Calculated properties

compound & space group & theory & remark & total magnetic moment [μB/formula unit] \\
\hline
LaNi$_{5}$P$_{3}$ & No. 63 & r2SCAN+rVV10 & - & 0.00 \\
MgS2O7 & P-1 & r2SCAN & - & 0.00 \\
CdClO$_{2}$Sb & No. 14 & r2SCAN & - & 0.00 \\
Th2N2S & P-3m1 & r2SCAN+rVV10 & - & 0.00 \\
Au$_{3}$Mn$_{2}$Ni$_{3}$ & No. 47 & r2SCAN & another spin order may be lower & 9.84 \\
CuF$_{6}$Mg$_{2}$ & No. 64 & r2SCAN & - & 1.00 \\
Fe$_{4}$Ge$_{4}$Lu$_{3}$ & No. 71 & PBE & - & 0.00 \\
LiMnO$_{2}$Rb & No. 38 & r2SCAN & - & 0.00 \\
CClLa & No. 12 & r2SCAN & - & 0.00 \\
Nb$_{2}$Se$_{8}$TiV & No. 12 & PBE & another spin order may be lower & 2.27 \\
Cl$_{6}$HfK$_{2}$ & No. 14 & r2SCAN & - & 0.00 \\
Cs2Te & Pnma & HSE06+D3 & - & 0.00 \\
LaAu2InSi & I4mm & r2SCAN & - & 0.00 \\
FeNi$_{6}$Pt & No. 123 & LDA & - & 6.73 \\
MoO$_{6}$W & No. 4 & r2SCAN+U & - & 0.00 \\
AuRbZn & No. 129 & r2SCAN & - & 0.00 \\
Al$_{3}$BaSi & No. 107 & r2SCAN & - & 0.00 \\
In$_{2}$RbTe$_{4}$Tl & No. 124 & r2SCAN+rVV10 & - & 0.00 \\
Ti2CrIr2NiAl2 & P-4m2 & LDA & - & 0.87 \\
Cu$_{4}$Te$_{4}$Ti & No. 215 & HSE06 & - & 0.00 \\
V2O3 & Ibca & r2SCAN+U & the magnetic order is undecided & 0.00 \\
IrCo2NiAl4 & P4/mmm & PBEsol & another spin order may be lower & 0.75 \\
Hf$_{3}$Li$_{2}$Mg$_{2}$N$_{6}$ & No. 156 & r2SCAN & - & 0.00 \\
MnNiSn$_{4}$ & No. 123 & r2SCAN & not the ground state & 3.71 \\